Calculated properties

| crystal | space group | system | method | result |
|---|---|---|---|---|
| Ag3Ga3Sn | P6_3/mmc | - | r²SCAN | mean Bader basin volume (Ag) 19.3 Å³; mean Bader basin volume (Ga) 18.9 Å³; mean Bader basin volume (Sn) 23.2 Å³ |
| SnGeTe3 | P-31m | at 600 K | r2SCAN+rVV10 | frequency below which heat is carried in 100 nm grains (50%) 32 cm-1; frequency below which heat is carried in 100 nm grains (90%) 67 cm-1 |
| ζ-FeZn13 | - | neutral vacancy on the Zn sublattice (V_Zn), 8j, frac. coords. 0.08 0.29 0.81, μ_Zn at the Zn-rich limit | r²SCAN | unrelaxed formation energy 0.62 eV; change of net moment 0.2 μB |
| Nd2CoMnO6 | P21/c | at 300 K | r2SCAN+U | lattice thermal conductivity within one 100 nm grain (a) 3.8 W/(m K); lattice thermal conductivity within one 100 nm grain (b) 3.2 W/(m K); lattice thermal conductivity within one 100 nm grain (c) 4.0 W/(m K) |
| AgGeO(AsO4) | C2/c | - | r²SCAN | mean phonon frequency (Ag) 103 cm-1; mean phonon frequency (Ge) 255 cm-1; mean phonon frequency (As) 328 cm-1; mean phonon frequency (O) 466 cm-1 |
| Cd3SnSe3Te | Amm2 | - | GGA-PBEsol | lowest optical phonon at the zone centre (negative if imaginary) 32.05 cm⁻¹ |
| Ba10Bi4O3 | I4/mmm | - | r2SCAN+rVV10 | density 6.52 g/cm³; energy above competing phases 20 meV/atom; cohesive energy 4.15 eV/atom; states at Fermi level 0.44 per eV per atom |
| TaPt3 | Pm-3m | -1% (110) biaxial strain | EAM (force field) | energy relative to the unstrained cell 1.853 meV/atom; mean in-plane stress, positive in tension -1.854 GPa |
| CuGa3P2Se2 | P-4m2 | conduction electrons | HSE06 + spin-orbit coupling | highest power factor over relaxation time (with a coefficient of at least 100 microvolt per K, 300 K) 4.9 ×10¹⁰ W/(m K² s); highest power factor over relaxation time (with a coefficient of at least 100 microvolt per K, 600 K) 23 ×10¹⁰ W/(m K² s) |
| LiLaPt2O4 | P4_2/mmc | temperature: 300 | Boltzmann equation in PET-MAD, on a structure that the potential relaxed and DFT didn't | share of the lattice thermal conductivity that is tunnelling between modes at 300 K by the Boltzmann equation in a learned potential 3.10 %; share of the heat-carrying phonons' scattering that is by four-phonon collisions at 300 K by the Boltzmann equation in a learned potential 6.9 %; free path beyond which half of the heat is carried at 300 K by the Boltzmann equation in a learned potential 37.9 nm; lattice thermal conductivity along a at 300 K by the Boltzmann equation in a learned potential 6.45 W/(m K); lattice thermal conductivity along b at 300 K by the Boltzmann equation in a learned potential 6.45 W/(m K); lattice thermal conductivity along c at 300 K by the Boltzmann equation in a learned potential 17.40 W/(m K) |
| Zn4Te3Se | P-43m | N on Te's site | HSE | transition level above valence band (0/-1) 0.08 eV; transition level below conduction band (0/-1) 2.00 eV |
| AlInSi2O7 | C2 | - | GGA-PBEsol | static permittivity 12 |